At the HSE06 level, Ta₆V₂Pt (#71) shows a mean atomic volume of 16.6 Å3/atom.
According to r2SCAN with HSE06 band edges, C incorporated on the N sublattice in InGaN₂ (#122) (chemical potentials set by the host's decomposition products) has a formation energy for E_F in the middle of the band gap of 3.22 eV.
According to r2SCAN+rVV10, Tb₇CoI₁₂ (#148) has a cobalt electric field gradient (V_zz) of -0.65 ×10²¹ V/m², a Co-site field-gradient asymmetry parameter of 0.00, a Co NQCC (absolute value) of 6.63 MHz and a highest ν_NQR(Co) of 1.42 MHz.
At the r2SCAN+rVV10 level, Y₆GaSe₄ (#63) shows an electron occupation of the 4d subshell per yttrium atom of 2.1, a centroid of the occupied Y 4d PDOS (E_F = 0) of -2.84 eV, an electron occupation of the 4s subshell per gallium atom of 1.2, a centroid of the occupied Ga 4s PDOS (E_F = 0) of -6.20 eV, an electron occupation of the 4p subshell per gallium atom of 2.6 and a centroid of the occupied Ga 4p PDOS (E_F = 0) of -1.63 eV.
According to r2SCAN, MgNi10P3 (Fm-3m) has an interband part of Im ε(ω) at a photon energy of 3 eV of 12 and an interband part of Im ε(ω) at a photon energy of 5 eV of 6.0.
At the r2SCAN level, CaScAs (I4/mmm) shows a crystal density of 3.72 g cm⁻³, an energy above the lowest-energy combination of other phases of 14 meV/atom, an E_coh of 4.12 eV atom⁻¹ and a N(E_F) of 0.47 per eV per atom.
At the PBEsol level, Sn₅Ge₃ (#1) shows a density of electronic states g(E) within roughly 0.2 eV on either side of the Fermi level of 0.280 states/eV per atom.
At the r2SCAN level, Ti₄Ga₅Al (#83) shows a reflectivity (450 nm) of 49 %, a reflectivity (550 nm) of 50 %, a reflectivity (633 nm) of 52 % and a reflectivity (650 nm) of 52 %.
According to GW (G0W0@r2SCAN), MgCO₃ (#150) (+2% strain along [0001], no Poisson relaxation) has a calculated band gap of 8.37 eV.
At the r2SCAN level, Ba2AgSn6 (P-3m1) shows a reflectivity (450 nm) of 60 %, a reflectivity (550 nm) of 61 %, a reflectivity (633 nm) of 61 % and a reflectivity (650 nm) of 61 %.
According to r2SCAN and r2SCAN+rVV10, LaGaSe₂ (#6) (remark: signs depend on the cell's orientation) has a Pockels tensor component r11 of 6.19 pm/V, a Pockels tensor component r33 of 5.49 pm/V, a Pockels tensor component r62 of 4.82 pm/V, a Pockels tensor component r21 of 2.32 pm/V, a Pockels tensor component r13 of -1.40 pm/V and a Pockels tensor component r23 of -1.06 pm/V.
At the r2SCAN level, La₄Zn₃Si₅ (#187) shows a real part of the dielectric function at 633 nm of 2.4 and an Im(ε) at 633 nm of 19.
According to r2SCAN, Ti5CoAs2 (I4/mcm) has a maximum ρλ over the transport axes of 25.6 ×10⁻¹⁶ Ω m² and a charge-current spin polarization P_j of -6 %.
At the r2SCAN level, the (112̄2) face of Hf₆CN (#163) shows a γ_surf of 2.09 J m-2.
At the MACE-MPA-0 (machine-learned potential) level, BaSrLi₂P₂ (#164) shows a stiffness matrix element C44 of 28.22 GPa, a Poisson's ratio (Hill) of 0.244, a polycrystalline P-wave velocity of 4.915 km/s, a speed of sound (shear waves, polycrystal) of 2.860 km/s and an elastic-constant Debye temperature T_D of 327.6 K.
According to r2SCAN, BaGaGe (P63/mmc) has a free-carrier plasma frequency of 3.20 eV, an rms Fermi velocity ⟨v_F²⟩^(1/2) of 4.96 ×10⁵ m/s, a bulk resistivity × electron mean free path of 24.6 ×10⁻¹⁶ Ω m², a min. plasma freq. of 2.29 eV, a highest plasma frequency ω_p in any direction of 3.57 eV and an electrical resistivity times electron mean free path (ρ·λ) for transport along the best axis of 20.0 ×10⁻¹⁶ Ω m².
At the r2SCAN+U+rVV10 level, TlAgMnBr₄ (#11) shows a mean atomic volume of 29.6 Å3/atom.
At the r2SCAN level, Ca₂NiGa (#160) shows a Tc with μ* = 0.10 of 1.6 K and a Tc with μ* = 0.16 of 0.59 K.
At the r2SCAN with HSE06 band edges level, As vacancy in CuAu-ordered GaAlAs2 (P-4m2) (remark: further charges may be stable) shows a charge-state transition level (2-/1-) referenced to the VBM of 1.43 eV, a charge-state transition level (2-/1-) under the CBM of 0.41 eV, a charge-state transition level (3-/2-) referenced to the VBM of 1.73 eV and a charge-state transition level (3-/2-) under the CBM of 0.12 eV.
At the r2SCAN level, Zr₂MoCN (#5) shows an E_f of -0.94 eV atom⁻¹.
According to HSE06, FrVP2S7 (C2) has a calculated band gap of 2.43 eV.
At the r2SCAN + spin-orbit coupling level, valence-band holes in LiHoO₂ (#14) shows a max. power factor/τ (T = 300 K) of 48 ×10¹⁰ W/(m K² s), a max. power factor/τ (T = 600 K) of 61 ×10¹⁰ W/(m K² s) and a max. power factor/τ (T = 900 K) of 61 ×10¹⁰ W/(m K² s).
At the r2SCAN level, Ba₂YGaO₅ (#14) shows a Pugh ratio (K/G) of 1.79, a longitudinal acoustic velocity of 4.97 km/s, a transverse elastic wave velocity v_t of 2.81 km/s, an average acoustic velocity of 3.13 km/s, a T_D of 366 K and a minimum lattice thermal conductivity of 0.91 W m-1 K-1.
According to r2SCAN, ZrNi₄Cu (#216) has a reflectivity (450 nm) of 52 %, a reflectivity (550 nm) of 60 %, a reflectivity (633 nm) of 69 % and a reflectivity (650 nm) of 69 %.